Computed values

formula; space group; case; functional; remark; formation energy per atom [eV per atom]
Sr2Cr3O8; P-1; -; r2SCAN+U; -; -2.49
La3Au3Zn8; C2/m; -; DFT (r2SCAN); -; -0.53
RbBeUS4; P21/m; -; DFT (r2SCAN); -; -1.46
MnCN2; R-3m; -; DFT (r2SCAN); -; -0.30
ScTiN2; R-3m; -; DFT (r2SCAN); -; -2.06
Sr3Ag2Si4; C2/m; -; DFT (r2SCAN); -; -0.45
In4AlNSb4; R3m; -; DFT (PBEsol); -; 0.14
C14H20MnN2O14; P-1; -; r2SCAN+U+rVV10; -; -0.62
AlGaSSe2; Imm2; SL with (m, n) = (1, 1); DFT (PBEsol); -; -0.71
Gd5O4(SeO3)2Cl3; C2/m; -; DFT (r2SCAN); -; -2.78
H4MnSb3NS6; R3; -; hybrid DFT (HSE06); -; -0.42
palladium monocarbide; P-3; -; r2SCAN+rVV10; -; 0.09
Sr2YUO6; P21/c; -; r2SCAN+U; -; -3.61
filled skutterudite CeFe4P12; Im-3; -; revTPSS; -; -0.69
RbNi2S3; R-3m; -; DFT (r2SCAN); -; -0.75
Mn2Pt6B; Fm-3m; -; DFT (r2SCAN); -; -0.53
KCeCuTe4; P4/nmm; -; r2SCAN+rVV10; -; -0.99
BiRh2IrO6; Cmmm; -; DFT (r2SCAN); -; -0.96
LuAuO2; R-3m; -; DFT (LDA); -; -2.41
Y2PtSi3; Fmmm; -; DFT (r2SCAN); -; -1.09
iron trihydride; Pm-3m; -; DFT (r2SCAN); -; 0.39
BaAl2Ti2O8; P-3; -; hybrid DFT (HSE06); -; -3.19
L21 Rh2CuSn; -; -; DFT (PBEsol); -; -0.36
Tl3RuO7; Pbam; -; DFT (r2SCAN); -; -0.89
Cr3Mo2WB6; C2; -; rev-vdW-DF2; doubtful: it includes the strain energy of another functional's geometry; -0.46
Y2ZnIn3; Fmmm; -; DFT (r2SCAN); -; -0.55
MnNiZn2; I4/mmm; -; DFT (r2SCAN); -; -0.19
AlB2-type holmium diboride; -; -; revPBE+D3; -; -0.69
Cr3Mo3Ge2; R32; -; DFT (LDA); doubtful: it includes the strain energy of another functional's geometry; -0.15
BiCuOSe; P4/nmm; -; r2SCAN+D3; -; -0.75
Ba2ZrNbO6; Fm-3m; -; DFT (r2SCAN); -; -3.34
SrAuSi3; I4mm; -; r2SCAN+rVV10, corrected for spin-orbit coupling; -; -0.41